Computed values

Within AM05, the cesium ruthenium chloride Cs2RuCl6 [Fm-3m, no. 225] is found to have a max. atomic spin moment m_s of 1.351 Bohr magnetons.
Within r²SCAN, the zirconium palladium silicide ZrPd5Si [P4/mmm, no. 123] is found to have a mean atomic volume of 15.7 Å^3/atom.
Within r2SCAN+rVV10, SbHPOCl3F6 [Pnma, no. 62] is found to have a formation energy per atom of -1.93 eV per atom.
Rb2TiWN4 [I-4] (+1% biaxial strain in the (001) plane) was studied in HSE06, where its theoretical direct gap E_g,dir equals 2.775 eV, its reciprocal of the direction-averaged inverse hole effective mass equals 0.664 m_0, its energy difference ΔE with respect to the unstrained lattice equals 1.049 meV/atom and its mean in-plane stress (negative in compression) equals 0.903 GPa.
Within HSE06, Ga3PN2 [Cmc2_1, no. 36] (using the Ga3AsN2 cell parameters) is found to have a lowest Γ-point phonon frequency excluding acoustic modes (imaginary reported as negative) of 118.0 cm⁻¹.
Within r2SCAN+U, Mn2NbO7P [Cm, no. 8] (calculated at 300 K) is found to have a median heat-carrier MFP of 14 nm, a median heat-carrier speed of 3.0 km/s and a median phonon lifetime (heat-carrying modes) of 4.2 ps.
Within r²SCAN, the (107) facet of Fe-Ni compound Fe3Ni2 [I4/mmm, no. 139] is found to have a surface formation energy of 2.52 J m⁻².
Within r²SCAN, zircon-type SmAsO4 (calculated at 300 K) is found to have a frequency ω at which the normalized cumulative κ_L of 100 nm grains reaches 50% of 82 cm⁻¹ and a frequency ω at which the normalized cumulative κ_L of 100 nm grains reaches 90% of 220 cm⁻¹.